DFT results

AsCdPSi (space group I2_12_12_1, No. 24), electron transport by HSE06 + spin-orbit coupling => highest power factor normalised by the relaxation time at 300 K with a Seebeck coefficient of magnitude no less than 100 microvolts per K 5.3 ×10¹⁰ W/(m K² s), highest power factor normalised by the relaxation time at 600 K with a Seebeck coefficient of magnitude no less than 100 microvolts per K 21 ×10¹⁰ W/(m K² s)
Rb2C6O4Br2·2H2O (space group P2_1/c, No. 14), electron transport by HSE06 + spin-orbit coupling (remark: The electrons are so heavy that they may hop rather than move in bands, which the calculation assumes) => max. power factor/τ (T = 300 K) 5.0 ×10¹⁰ W/(m K² s), max. power factor/τ (T = 600 K) 5.9 ×10¹⁰ W/(m K² s), max. power factor/τ (T = 900 K) 5.6 ×10¹⁰ W/(m K² s)
NaSCN·2H2O (space group C2/c, No. 15), electron transport by r2SCAN + spin-orbit coupling => highest power factor normalised by the relaxation time at 300 K with a Seebeck coefficient of magnitude no less than 100 microvolts per K 5.0 ×10¹⁰ W/(m K² s)
hexagonal diamond Si (space group P6_3/mmc, No. 194), electron transport by r2SCAN + spin-orbit coupling (remark: The undoped crystal's own electrons and holes change the coefficient by 10 μV/K or more up to 10¹⁸ per cm³ at 600 K and up to 10¹⁹ at 900 K, and the second set's often at heavier doping and lower temperature too. Those values hang on the gap, and on giving electrons and holes the same relaxation time. r2SCAN usually makes a gap too narrow. HSE06 gives these bands a gap of 0.95 eV) => max. power factor/τ (T = 300 K) 28 ×10¹⁰ W/(m K² s), max. power factor/τ (T = 600 K) 84 ×10¹⁰ W/(m K² s), max. power factor/τ (T = 900 K) 150 ×10¹⁰ W/(m K² s)
MgTe4Zn3 (space group I-42m, No. 121), electron transport by r2SCAN + spin-orbit coupling => max. power factor/τ (T = 300 K) 4.2 ×10¹⁰ W/(m K² s), max. power factor/τ (T = 600 K) 17 ×10¹⁰ W/(m K² s), max. power factor/τ (T = 900 K) 38 ×10¹⁰ W/(m K² s)
Mg2O6SbSc (space group R3, No. 146), electron transport by HSE06 + spin-orbit coupling => highest power factor normalised by the relaxation time at 300 K with a Seebeck coefficient of magnitude no less than 100 microvolts per K 2.8 ×10¹⁰ W/(m K² s), highest power factor normalised by the relaxation time at 600 K with a Seebeck coefficient of magnitude no less than 100 microvolts per K 7.7 ×10¹⁰ W/(m K² s)
CsPrS2 (space group R-3m, No. 166), electron transport by HSE06 => max. power factor/τ (T = 300 K) 11 ×10¹⁰ W/(m K² s), max. power factor/τ (T = 600 K) 31 ×10¹⁰ W/(m K² s), max. power factor/τ (T = 900 K) 54 ×10¹⁰ W/(m K² s)
As2Ca2Cd (space group Cmc2_1, No. 36), electron transport by HSE06 + spin-orbit coupling => highest power factor normalised by the relaxation time at 300 K with a Seebeck coefficient of magnitude no less than 100 microvolts per K 3.4 ×10¹⁰ W/(m K² s)
Cu2ZnGeTe4 (space group I-42m), holes by r2SCAN + spin-orbit coupling (remark: The undoped crystal's own electrons and holes change the coefficient by 10 μV/K or more up to 10²⁰ per cm³ at 300 K, up to 10²⁰ at 600 K and up to 10²⁰ at 900 K, and the second set's often at heavier doping and lower temperature too. Those values, of which some even have their sign reversed, hang on the overlap, and on giving electrons and holes the same relaxation time. r2SCAN can close a real gap. HSE06 gives these bands a gap of 0.22 eV) => highest power factor normalised by the relaxation time at 900 K with a Seebeck coefficient of magnitude no less than 100 microvolts per K 31 ×10¹⁰ W/(m K² s)
IrAsSe (space group Pca21), electrons by HSE06 + spin-orbit coupling => highest power factor normalised by the relaxation time at 300 K with a Seebeck coefficient of magnitude no less than 100 microvolts per K 3.2 ×10¹⁰ W/(m K² s), highest power factor normalised by the relaxation time at 600 K with a Seebeck coefficient of magnitude no less than 100 microvolts per K 11 ×10¹⁰ W/(m K² s)
Ag2GeTe4Zn (space group I-4, No. 82), electron transport by r2SCAN + spin-orbit coupling (remark: The undoped crystal's own electrons and holes change the coefficient by 10 μV/K or more up to 10¹⁸ per cm³ at 600 K and up to 10¹⁹ at 900 K, and the second set's often at heavier doping and lower temperature too. Those values hang on the gap, and on giving electrons and holes the same relaxation time. r2SCAN usually makes a gap too narrow. HSE06 gives these bands a gap of 0.72 eV) => max. power factor/τ (T = 300 K) 5.0 ×10¹⁰ W/(m K² s), max. power factor/τ (T = 600 K) 14 ×10¹⁰ W/(m K² s), max. power factor/τ (T = 900 K) 23 ×10¹⁰ W/(m K² s)
AgF4Sc (space group P2_1/c, No. 14), holes by HSE06 + spin-orbit coupling => max. power factor/τ (T = 300 K) 6.1 ×10¹⁰ W/(m K² s), max. power factor/τ (T = 600 K) 11 ×10¹⁰ W/(m K² s), max. power factor/τ (T = 900 K) 11 ×10¹⁰ W/(m K² s)
AlO4V (space group Cmcm, No. 63), holes by HSE06 + spin-orbit coupling => highest power factor normalised by the relaxation time at 300 K with a Seebeck coefficient of magnitude no less than 100 microvolts per K 6.7 ×10¹⁰ W/(m K² s)
C20H26O16Zn2 (space group P-1, No. 2), holes by HSE06 + spin-orbit coupling (remark: The holes are so heavy that they may hop rather than move in bands, which the calculation assumes) => max. power factor/τ (T = 300 K) 6.2 ×10¹⁰ W/(m K² s), max. power factor/τ (T = 600 K) 6.8 ×10¹⁰ W/(m K² s), max. power factor/τ (T = 900 K) 6.0 ×10¹⁰ W/(m K² s)
AlLaTe2 (space group Pm, No. 6), holes by HSE06 + spin-orbit coupling => max. power factor/τ (T = 300 K) 4.4 ×10¹⁰ W/(m K² s), max. power factor/τ (T = 600 K) 18 ×10¹⁰ W/(m K² s), max. power factor/τ (T = 900 K) 37 ×10¹⁰ W/(m K² s)
P10Si7Sr (space group P1, No. 1), electron transport by HSE06 + spin-orbit coupling => max. power factor/τ (T = 300 K) 8.5 ×10¹⁰ W/(m K² s), max. power factor/τ (T = 600 K) 27 ×10¹⁰ W/(m K² s), max. power factor/τ (T = 900 K) 46 ×10¹⁰ W/(m K² s)
I2Zr (space group Pmn2_1, No. 31), electron transport by HSE06 + spin-orbit coupling => max. power factor/τ (T = 300 K) 26 ×10¹⁰ W/(m K² s), max. power factor/τ (T = 600 K) 45 ×10¹⁰ W/(m K² s), max. power factor/τ (T = 900 K) 52 ×10¹⁰ W/(m K² s)
Ag2MgSe4Sn (space group I-4, No. 82), electron transport by HSE06 + spin-orbit coupling => max. power factor/τ (T = 300 K) 1.5 ×10¹⁰ W/(m K² s), max. power factor/τ (T = 600 K) 4.0 ×10¹⁰ W/(m K² s), max. power factor/τ (T = 900 K) 7.6 ×10¹⁰ W/(m K² s)
grossite (Al4CaO7), electron transport by r2SCAN + spin-orbit coupling => max. power factor/τ (T = 300 K) 2.8 ×10¹⁰ W/(m K² s), max. power factor/τ (T = 600 K) 7.6 ×10¹⁰ W/(m K² s), max. power factor/τ (T = 900 K) 14 ×10¹⁰ W/(m K² s)
CCsN5O2 (space group C2/c, No. 15), electron transport by r2SCAN + spin-orbit coupling (remark: The electrons are so heavy that they may hop rather than move in bands, which the calculation assumes) => max. power factor/τ (T = 600 K) 4.4 ×10¹⁰ W/(m K² s), max. power factor/τ (T = 900 K) 4.2 ×10¹⁰ W/(m K² s)
SrCaZnSb2 (space group Cmc21), electrons by r2SCAN + spin-orbit coupling (remark: The undoped crystal's own electrons and holes change the coefficient by 10 μV/K or more up to 10¹⁹ per cm³ at 600 K and up to 10¹⁹ at 900 K, and the second set's often at heavier doping and lower temperature too. Those values hang on the gap, and on giving electrons and holes the same relaxation time. r2SCAN usually makes a gap too narrow. HSE06 gives these bands a gap of 0.42 eV) => max. power factor/τ (T = 300 K) 3.8 ×10¹⁰ W/(m K² s), max. power factor/τ (T = 600 K) 10 ×10¹⁰ W/(m K² s), max. power factor/τ (T = 900 K) 18 ×10¹⁰ W/(m K² s)
ilmenite-type TlSbO3 (space group R-3), holes by r2SCAN + spin-orbit coupling => highest power factor normalised by the relaxation time at 300 K with a Seebeck coefficient of magnitude no less than 100 microvolts per K 3.8 ×10¹⁰ W/(m K² s), highest power factor normalised by the relaxation time at 600 K with a Seebeck coefficient of magnitude no less than 100 microvolts per K 19 ×10¹⁰ W/(m K² s)
C8H5N4NaO4 (space group P-1, No. 2), holes by HSE06 + spin-orbit coupling (remark: The holes are so heavy that they may hop rather than move in bands, which the calculation assumes) => max. power factor/τ (T = 600 K) 4.5 ×10¹⁰ W/(m K² s), max. power factor/τ (T = 900 K) 3.9 ×10¹⁰ W/(m K² s)
AuI7Pb2 (space group P-1, No. 2), electron transport by r2SCAN + spin-orbit coupling (remark: The undoped crystal's own electrons and holes change the coefficient by 10 μV/K or more up to 10¹⁹ per cm³ at 900 K, and the second set's often at heavier doping and lower temperature too. Those values hang on the gap, and on giving electrons and holes the same relaxation time. r2SCAN usually makes a gap too narrow. HSE06 gives these bands a gap of 1.29 eV) => max. power factor/τ (T = 300 K) 25 ×10¹⁰ W/(m K² s), max. power factor/τ (T = 600 K) 35 ×10¹⁰ W/(m K² s), max. power factor/τ (T = 900 K) 35 ×10¹⁰ W/(m K² s)
GeRuSe (space group Pmn2_1, No. 31), holes by HSE06 + spin-orbit coupling => max. power factor/τ (T = 300 K) 37 ×10¹⁰ W/(m K² s), max. power factor/τ (T = 600 K) 96 ×10¹⁰ W/(m K² s), max. power factor/τ (T = 900 K) 130 ×10¹⁰ W/(m K² s)
Ca2O8Pt3 (space group R-3m, No. 166), electron transport by r2SCAN + spin-orbit coupling => max. power factor/τ (T = 300 K) 23 ×10¹⁰ W/(m K² s), max. power factor/τ (T = 600 K) 33 ×10¹⁰ W/(m K² s), max. power factor/τ (T = 900 K) 35 ×10¹⁰ W/(m K² s)
Ga5P3Se3 (space group Pmm2, No. 25), holes by r2SCAN + spin-orbit coupling (remark: The undoped crystal's own electrons and holes change the coefficient by 10 μV/K or more up to 10¹⁸ per cm³ at 900 K, and the second set's often at heavier doping and lower temperature too. Those values hang on the gap, and on giving electrons and holes the same relaxation time. r2SCAN usually makes a gap too narrow. HSE06 gives these bands a gap of 1.58 eV) => max. power factor/τ (T = 300 K) 6.6 ×10¹⁰ W/(m K² s), max. power factor/τ (T = 600 K) 13 ×10¹⁰ W/(m K² s), max. power factor/τ (T = 900 K) 18 ×10¹⁰ W/(m K² s)
In2SeSn (space group I-42d, No. 122), holes by r2SCAN + spin-orbit coupling (remark: The undoped crystal's own electrons and holes change the coefficient by 10 μV/K or more up to 10¹⁹ per cm³ at 300 K, up to 10²⁰ at 600 K and up to 10²⁰ at 900 K, and the second set's often at heavier doping and lower temperature too. Those values, of which some even have their sign reversed, hang on the gap, and on giving electrons and holes the same relaxation time. r2SCAN can close a real gap) => highest power factor normalised by the relaxation time at 300 K with a Seebeck coefficient of magnitude no less than 100 microvolts per K 6.1 ×10¹⁰ W/(m K² s)
O6Rh2W (space group P4_2/mnm, No. 136), holes by HSE06 + spin-orbit coupling => max. power factor/τ (T = 300 K) 22 ×10¹⁰ W/(m K² s), max. power factor/τ (T = 600 K) 35 ×10¹⁰ W/(m K² s), max. power factor/τ (T = 900 K) 38 ×10¹⁰ W/(m K² s)
CdF6Pt (space group R-3, No. 148), holes by HSE06 + spin-orbit coupling (remark: The holes are so heavy that they may hop rather than move in bands, which the calculation assumes) => max. power factor/τ (T = 300 K) 6.7 ×10¹⁰ W/(m K² s), max. power factor/τ (T = 600 K) 4.2 ×10¹⁰ W/(m K² s), max. power factor/τ (T = 900 K) 3.0 ×10¹⁰ W/(m K² s)
Ba3CaSe4 (space group Cmmm, No. 65), electron transport by r2SCAN + spin-orbit coupling => max. power factor/τ (T = 300 K) 9.5 ×10¹⁰ W/(m K² s), max. power factor/τ (T = 600 K) 28 ×10¹⁰ W/(m K² s), max. power factor/τ (T = 900 K) 52 ×10¹⁰ W/(m K² s)
Cl6SnTl2 (space group Fm-3m, No. 225), holes by r2SCAN + spin-orbit coupling => max. power factor/τ (T = 300 K) 41 ×10¹⁰ W/(m K² s), max. power factor/τ (T = 600 K) 64 ×10¹⁰ W/(m K² s), max. power factor/τ (T = 900 K) 69 ×10¹⁰ W/(m K² s)